Simulation summary

Q: What does rSCAN give for HfMo3N2 (space group P4mm)?
A: The DOS near E_F (about ±0.2 eV) is 0.460 states/eV per atom.

Task: estimate the AM05 result for ScZrRuIr (space group F-43m).
Answer: DOS near E_F (about ±0.2 eV) 0.249 states/eV per atom

Q: What does DFT-PBEsol give for Ta3Ru4Cu (space group Pmmm) (+3% uniaxial strain along [001])?
A: The DOS near E_F (about ±0.2 eV) is 0.368 states/eV per atom, the strain energy is 9.269 meV/atom and the axial stress under uniaxial loading (tensile positive) is 6.876 GPa.

Q: What does DFT-HSE06 give for a (10-10) film of HfZr2C3 (about 11 Å thick ({211} on the underlying cubic axes))?
A: The DOS near E_F (about ±0.2 eV) is 0.327 states/eV per atom.

Task: estimate the optB86b-vdW result for W2TiO6 (space group P-6m2).
Answer: DOS near E_F (about ±0.2 eV) 0.213 states/eV per atom

Task: estimate the LDA+U result for NdYIn2Al4 (space group P4/mmm).
Answer: DOS near E_F (about ±0.2 eV) 0.806 states/eV per atom, spin polarization around the Fermi energy -45.67 % and largest on-site spin moment 0.867 μ_B

Q: What does HISS give for MnIn (space group P6/mmm)?
A: The DOS near E_F (about ±0.2 eV) is 0.349 states/eV per atom, the spin polarization around the Fermi energy is -14.32 % and the largest on-site spin moment is 4.438 μ_B.

Q: What does HSE12 give for Ta8Si (space group I4/mmm)?
A: The DOS near E_F (about ±0.2 eV) is 0.542 states/eV per atom.

Task: estimate the DFT-HSE06 result for Sc3NiCu2 (space group Cmmm).
Answer: DOS near E_F (about ±0.2 eV) 0.497 states/eV per atom, G_VRH 45.15 GPa, Hill Young's modulus E_H 117.2 GPa, isotropic Poisson ratio (VRH) 0.297, longitudinal wave velocity of the polycrystalline aggregate 5.444 km/s and transverse acoustic velocity v_T in polycrystalline form 2.924 km/s

Task: estimate the DFT-r2SCAN result for VRe (space group Pm-3m).
Answer: DOS near E_F (about ±0.2 eV) 0.450 states/eV per atom, average band velocity magnitude at E_F 5.262 10⁵ m/s and ΔE (vs. Imma phase) -38.66 meV/atom

Q: What does DFT-r2SCAN give for Sr2IrPt3In4 (space group P-4m2) (at 6 GPa) (remark: doubtful)?
A: The DOS near E_F (about ±0.2 eV) is 0.466 states/eV per atom.

Task: estimate the DFT-PBEsol result for Mg5Zn (space group Amm2) (+2% biaxial strain in the (100) plane).
Answer: DOS near E_F (about ±0.2 eV) 0.351 states/eV per atom, strain energy 4.600 meV/atom and mean in-plane stress (negative in compression) 1.684 GPa

Task: estimate the LAK result for Ti4GaSn (space group P-6m2).
Answer: DOS near E_F (about ±0.2 eV) 0.857 states/eV per atom

Q: What does r2SCAN-L give for ScPt3Ge (space group P4mm) (on the lattice of YPt3Ge)?
A: The DOS near E_F (about ±0.2 eV) is 0.385 states/eV per atom.

Task: estimate the DFT-r2SCAN result for SrCd2Sn2 (space group I4/mmm) (on the lattice of SrCd2Ge2).
Answer: DOS near E_F (about ±0.2 eV) 0.311 states/eV per atom, direction-averaged Drude plasma frequency 4.269 eV, intraband plasma frequency ω_p (E ∥ ab) 4.236 eV, intraband plasma energy for polarisation parallel to the c axis 4.333 eV, mean ρ_0 × λ over crystal directions 20.82 10⁻¹⁶ Ω m² and basal-plane resistivity scaling figure of merit (ρ_0λ) 22.70 10⁻¹⁶ Ω m²

Task: estimate the DFT (LDA) result for ordered Hf0.25Ti0.75Ge (space group Pmmm) (+3.38% shear strain between [100] and [010]).
Answer: DOS near E_F (about ±0.2 eV) 0.547 states/eV per atom, strain energy 2.052 meV/atom and τ_shear 1.208 GPa

Q: What does SOGGA give for LaRh2In2B (space group P4/mmm) (on the lattice of LaCo2In2B)?
A: The DOS near E_F (about ±0.2 eV) is 0.725 states/eV per atom.

Task: estimate the DFT-r2SCAN result for V5Se4 (space group I4/m).
Answer: DOS near E_F (about ±0.2 eV) 0.702 states/eV per atom, G_VRH 65.28 GPa, Hill Young's modulus E_H 163.6 GPa, single-crystal elastic constant C11 185.5 GPa, single-crystal elastic constant C12 103.5 GPa and single-crystal elastic constant C13 66.27 GPa

Task: estimate the DFT-r2SCAN result for SiWCN (space group P3m1).
Answer: DOS near E_F (about ±0.2 eV) 0.672 states/eV per atom, average band velocity magnitude at E_F 2.662 10⁵ m/s, direction-averaged Drude plasma frequency 3.950 eV, intraband plasma frequency ω_p (E ∥ ab) 4.423 eV, intraband plasma energy for polarisation parallel to the c axis 2.771 eV and mean ρ_0 × λ over crystal directions 10.37 10⁻¹⁶ Ω m²

Task: estimate the DFT-HSE06 result for SrNiAl2(11-20) (space group R-3m) (12.5 Å film).
Answer: DOS near E_F (about ±0.2 eV) 0.497 states/eV per atom

Task: estimate the DFT-HSE06 result for Ru4Rh3(0001) (space group P6_3/m) (6.4 Å film).
Answer: DOS near E_F (about ±0.2 eV) 1.143 states/eV per atom

Q: What does DFT-r2SCAN give for PdAl2 (space group Fm-3m) (-1% biaxial strain in the (110) plane)?
A: The DOS near E_F (about ±0.2 eV) is 0.366 states/eV per atom, the average band velocity magnitude at E_F is 11.07 10⁵ m/s, the strain energy is 1.518 meV/atom and the mean in-plane stress (negative in compression) is -1.687 GPa.

Task: estimate the r2SCAN+SOC result for IrPd2Al4 (space group Cmmm).
Answer: DOS near E_F (about ±0.2 eV) 0.281 states/eV per atom

Q: What does HISS+SOC give for Ni2GaGe2 (space group Pmmn)?
A: The DOS near E_F (about ±0.2 eV) is 0.211 states/eV per atom.

Q: What does DFT-PBEsol give for Cr3Rh4 (space group I4/mmm)?
A: The DOS near E_F (about ±0.2 eV) is 0.979 states/eV per atom.

Task: estimate the DFT-r2SCAN result for TaNb2W3C3 (space group P3m1).
Answer: DOS near E_F (about ±0.2 eV) 0.338 states/eV per atom

Task: estimate the DFT-r2SCAN result for Rh3Cd2Sb (space group P-3m1) (on the lattice of Rh3Zn2Sb).
Answer: DOS near E_F (about ±0.2 eV) 0.546 states/eV per atom

Q: What does LDA (VWN) give for HfSnS2Te2 (space group P3m1)?
A: The DOS near E_F (about ±0.2 eV) is 0.531 states/eV per atom.

Q: What does BEEF-vdW give for TiNiSi(10-10) (space group P-62m) (20.9 Å film)?
A: The DOS near E_F (about ±0.2 eV) is 0.731 states/eV per atom.

Q: What does DFT-HSE06 give for Hf4NiAl (space group I422)?
A: The DOS near E_F (about ±0.2 eV) is 0.805 states/eV per atom.

Q: What does DFT-PBEsol give for Ta2Si (space group P-3m1) (-2% biaxial strain in the (10-10) plane)?
A: The DOS near E_F (about ±0.2 eV) is 0.417 states/eV per atom, the average band velocity magnitude at E_F is 5.261 10⁵ m/s, the strain energy is 5.763 meV/atom and the mean in-plane stress (negative in compression) is -2.974 GPa.

Q: What does rev-vdW-DF2 give for TiCu2Zn (space group Fm-3m)?
A: The DOS near E_F (about ±0.2 eV) is 0.428 states/eV per atom and the average band velocity magnitude at E_F is 4.360 10⁵ m/s.